Calculations on BaSF (C2/m) with r2SCAN shifted to the HSE06 gap yield a photon energy at which the direct absorption coefficient reaches 1 μm⁻¹ of 3.80 eV, a calculated energy difference ΔE (absorption onset minus band gap) of 0.15 eV, a photon energy at which the direct absorption coefficient reaches 10 μm⁻¹ of 5.68 eV, a direct absorption coefficient at 589 nm of 0.00 per μm and a limiting efficiency of a 0.5-micrometre-thick solar cell based on the direct absorption spectrum of 0.3 %.